First-principles data

Compound	Space group	Case	Theory	Result
Cu₃Si₃B₂	R3̄m	-	r²SCAN	crystal density 4.49 g/cm³; energy relative to competing phases 345 meV per atom; cohesive energy 4.47 eV per atom; density of states at the Fermi energy 0.33 per eV per atom
SrHg₃ (101̄1) surface	P6₃/mmc	2 Hg termination above Sr	r²SCAN	surface energy 0.51 J/m2
LaFeO3	Imma	-	HSE06	theoretical band gap Eg 3.68 eV
La₄PtIn₃	Pmm2	constrained to the La₄NiIn₃ lattice	LDA	D(E) averaged from about 0.2 eV below to about 0.2 eV above EF 1.012 states/eV per atom